First-principles data

When SrGe₃Br₆ (Cc, #9) is calculated with r2SCAN+rVV10, the volume of the unit cell is 1290 Å³ and the number of atoms in the cell is 40.
When PbAgPtMn (P-42m, #111) is calculated with PBEsol, the volume of the unit cell is 285.0 Å³ and the number of formula units Z is 4.
We ran r2SCAN on In₆Ni₄Ca (I-42m, #121) and found that its volume of the unit cell is 422.8 Å³, its number of formula units Z is 2 and its volume per atom is 19.22 Å³.
We ran r2SCAN+rVV10 on GaCu₃O₆ (C2/m, #12) and found that its volume of the unit cell (Z = 2) is 199.6 Å³.
When AlB5P6 (P-62m) is calculated with PBE+D3, the volume of the unit cell (12 atoms) is 205.8 Å³ and the volume per atom is 17.15 Å³.
When SrRe2O8 (P4/nnc) is calculated with r2SCAN, the volume of the unit cell (22 atoms) is 440.7 Å³.
When Rh₃Ru (I4/mmm, #139) is calculated with r2SCAN+D3(BJ)-ATM, the volume of the unit cell is 108.6 Å³ and the number of formula units Z is 2.
When anatase (titanium dioxide) is calculated with GFN1-xTB (tight binding), the volume of the unit cell (Z = 4) is 122.1 Å³.
We ran rev-vdW-DF2 on InSi₂HS (P3m1, #156) and found that its volume of the unit cell is 105.2 Å³, its number of formula units Z is 1 and its volume per atom is 21.04 Å³.
When SnNiSc (F-43m, #216) is calculated with r2SCAN, the volume of the unit cell (12 atoms) is 230.6 Å³ and the volume per atom is 19.22 Å³.
We ran AM05 on PdZr₂Si₂ (Immm, #71) and found that its volume of the unit cell (10 atoms) is 166.4 Å³.
When Pt₂CoRh (R-3m, #166) is calculated with PBEsol, the volume of the unit cell (hexagonal axes) is 164.2 Å³ and the number of atoms in the cell is 12.
When TiUBa₂O₆ (Fm-3m, #225) is calculated with r2SCAN, the volume of the unit cell is 592.8 Å³, the number of atoms in the cell is 40 and the volume per atom is 14.82 Å³.
When C₄SO₇ (R3, #146) is calculated with PBEsol, the volume of the unit cell (hexagonal axes) is 419.0 Å³ and the number of formula units Z is 3.
We ran PBEsol on Fe₄Mn₃ (R3m, #160) (remark: not the ground state) and found that its volume of the unit cell (hexagonal axes) is 212.8 Å³, its number of formula units Z is 3 and its volume per atom is 10.13 Å³.
When FeRb₂F₇ (I4/mmm, #139) is calculated with r2SCAN+U, the volume of the unit cell is 321.6 Å³ and the number of formula units Z is 2.